optB88-vdW predicts that HfTiSi2 (Amm2) has a cell volume (8 atoms) of 129.5 Å³.

DFT (r2SCAN) predicts that orthorhombic GeLi2Te3 (Imm2, orthorhombic) has a unit cell volume of 364.8 Å³ and a number of formula units Z of 2.

DFT-PBEsol gives tetragonal BaSr4Y4 (I4/mmm, tetragonal) a conventional cell volume (Z = 2) of 714.4 Å³.

MACE-MPA-0 (machine-learned potential) predicts that trigonal Al2CPTi4 (P-3m1, trigonal) has a unit cell volume (8 atoms) of 120.0 Å³.